DFT results

With r²SCAN, we obtain for AlCu2Se3 (Cc, no. 9) a field gradient Vzz (Al) of -0.81 ×10²¹ V/m², a field gradient's asymmetry (Al) of 0.84, a quadrupole coupling size (Al) of 2.88 MHz and a highest NQR line (Al) of 0.781 MHz.

Calculations on Sn2In3Sr3 (Cmcm, no. 63) with r²SCAN yield a field gradient Vzz (Sn) of -6.47 ×10²¹ V/m² and a field gradient's asymmetry (Sn) of 0.75.

Calculations on Ir2Ni8Cr (C2/m, no. 12) with r²SCAN yield a field gradient Vzz (Cr) of -1.23 ×10²¹ V/m², a field gradient's asymmetry (Cr) of 0.37, a quadrupole coupling size (Cr) of 4.47 MHz and a highest NQR line (Cr) of 2.28 MHz.

With r²SCAN, we obtain for SnSc4SbN2 (P-6m2, no. 187) a field gradient Vzz (Sn) of -33.6 ×10²¹ V/m², a field gradient's asymmetry (Sn) of 0.00, a field gradient Vzz (Sb) of -28.8 ×10²¹ V/m², a field gradient's asymmetry (Sb) of 0.00, a quadrupole coupling size (Sb) of 378 MHz and a highest NQR line (Sb) of 114 MHz.

Calculations on Te2Se (P63/mmc, no. 194) with r²SCAN+rVV10 yield a field gradient Vzz (Te) of 10.7 ×10²¹ V/m², a field gradient's asymmetry (Te) of 0.00, a field gradient Vzz (Se) of 11.7 ×10²¹ V/m² and a field gradient's asymmetry (Se) of 0.00.

Calculations on Ca2PF (Pmmn) with r²SCAN yield a field gradient Vzz (P) of -1.94 ×10²¹ V/m², a field gradient's asymmetry (P) of 0.08, a field gradient Vzz (F) of 0.45 ×10²¹ V/m² and a field gradient's asymmetry (F) of 0.81.

Calculations on AlZr4C2P (P-6m2, no. 187) with r²SCAN yield a field gradient Vzz (P) of -0.76 ×10²¹ V/m² and a field gradient's asymmetry (P) of 0.00.

Calculations on Cu2BaGe2 (I4/mmm, no. 139) with r²SCAN yield a field gradient Vzz (Ba) of 0.79 ×10²¹ V/m², a field gradient's asymmetry (Ba) of 0.00, a quadrupole coupling size (Ba) of 4.49 MHz, a highest NQR line (Ba) of 2.25 MHz, a field gradient Vzz (Cu) of 0.20 ×10²¹ V/m² and a field gradient's asymmetry (Cu) of 0.00.

With r²SCAN+U, we obtain for MnNaF4 (P21/c, no. 14) a field gradient Vzz (Na) of 1.01 ×10²¹ V/m², a field gradient's asymmetry (Na) of 0.56, a quadrupole coupling size (Na) of 2.54 MHz, a highest NQR line (Na) of 1.34 MHz, a field gradient Vzz (Mn) of -2.32 ×10²¹ V/m² and a field gradient's asymmetry (Mn) of 0.38.

With r²SCAN, we obtain for Ag5Zn4Ga (P4/mmm) a field gradient Vzz (Ga) of -1.77 ×10²¹ V/m², a field gradient's asymmetry (Ga) of 0.00, a quadrupole coupling size (Ga) of 7.31 MHz and a highest NQR line (Ga) of 3.65 MHz.

With r²SCAN, we obtain for La2SnS5 (Pbam) a field gradient Vzz (La) of 6.66 ×10²¹ V/m², a field gradient's asymmetry (La) of 0.20, a quadrupole coupling size (La) of 33.2 MHz, a highest NQR line (La) of 7.08 MHz, a field gradient Vzz (Sn) of 4.27 ×10²¹ V/m² and a field gradient's asymmetry (Sn) of 0.55.

Calculations on Sr2Ga5Sn (Cmcm) with r²SCAN yield a field gradient Vzz (Sn) of -12.1 ×10²¹ V/m² and a field gradient's asymmetry (Sn) of 0.28.

With r²SCAN+rVV10, we obtain for TlCsGeBr2Cl2 (I4mm, no. 107) a field gradient Vzz (Cs) of 0.56 ×10²¹ V/m², a field gradient's asymmetry (Cs) of 0.00, a quadrupole coupling size (Cs) of 0.046 MHz, a highest NQR line (Cs) of 0.010 MHz, a field gradient Vzz (Tl) of -11.2 ×10²¹ V/m² and a field gradient's asymmetry (Tl) of 0.00.

Calculations on RhCa2C2 (P-3m1, no. 164) with r²SCAN yield a field gradient Vzz (C) of -4.38 ×10²¹ V/m² and a field gradient's asymmetry (C) of 0.00.

Calculations on FeSrF5 (C2/c, no. 15) with r²SCAN+U yield a field gradient Vzz (Sr) of 3.08 ×10²¹ V/m², a field gradient's asymmetry (Sr) of 0.73, a quadrupole coupling size (Sr) of 22.7 MHz, a highest NQR line (Sr) of 3.62 MHz, a field gradient Vzz (Fe) of -6.95 ×10²¹ V/m² and a field gradient's asymmetry (Fe) of 0.98.

Calculations on Eu2VO8S (I-4m2, no. 119) with r²SCAN yield a field gradient Vzz (V) of -4.37 ×10²¹ V/m², a field gradient's asymmetry (V) of 0.01, a quadrupole coupling size (V) of 5.49 MHz, a highest NQR line (V) of 1.18 MHz and a field gradient Vzz (S) of -0.04 ×10²¹ V/m².

Calculations on IrNiCu2O6 (P1, no. 1) with r²SCAN+U yield a field gradient Vzz (Ni) of 2.74 ×10²¹ V/m², a field gradient's asymmetry (Ni) of 0.15, a quadrupole coupling size (Ni) of 10.7 MHz and a highest NQR line (Ni) of 5.38 MHz.

With r²SCAN, we obtain for NiCu2PS4 (I-4, no. 82) a field gradient Vzz (S) of 17.5 ×10²¹ V/m², a field gradient's asymmetry (S) of 0.05, a quadrupole coupling size (S) of 29.3 MHz and a highest NQR line (S) of 14.7 MHz.

Calculations on Ba7AgGa5Se15 (P31c) with r²SCAN+rVV10 yield a field gradient Vzz (Ag) of 12.4 ×10²¹ V/m² and a field gradient's asymmetry (Ag) of 0.00.

With r²SCAN, we obtain for BiSnBa4 (I41/amd, no. 141) a field gradient Vzz (Bi) of -1.20 ×10²¹ V/m², a field gradient's asymmetry (Bi) of 0.00, a quadrupole coupling size (Bi) of 12.2 MHz and a highest NQR line (Bi) of 2.04 MHz.

With r²SCAN+rVV10, we obtain for BiSn4Te2Se (P2/m) a field gradient Vzz (Bi) of 8.20 ×10²¹ V/m², a field gradient's asymmetry (Bi) of 0.12, a quadrupole coupling size (Bi) of 83.7 MHz, a highest NQR line (Bi) of 13.9 MHz, a field gradient Vzz (Se) of -2.40 ×10²¹ V/m² and a field gradient's asymmetry (Se) of 0.50.

With r²SCAN+rVV10, we obtain for PdCs2SeS (Imm2, no. 44) a field gradient Vzz (S) of -9.81 ×10²¹ V/m², a field gradient's asymmetry (S) of 0.38, a quadrupole coupling size (S) of 16.5 MHz and a highest NQR line (S) of 8.42 MHz.

Calculations on Pd2RuO6 (P42/mnm) with r²SCAN yield a field gradient Vzz (Ru) of 9.93 ×10²¹ V/m², a field gradient's asymmetry (Ru) of 0.88, a quadrupole coupling size (Ru) of 110 MHz and a highest NQR line (Ru) of 29.8 MHz.

Calculations on BaLa2Se4 (I-42d) with r²SCAN+rVV10 yield a field gradient Vzz (Ba) of 2.09 ×10²¹ V/m², a field gradient's asymmetry (Ba) of 0.00, a quadrupole coupling size (Ba) of 11.9 MHz, a highest NQR line (Ba) of 5.96 MHz, a field gradient Vzz (La) of 6.33 ×10²¹ V/m² and a field gradient's asymmetry (La) of 0.89.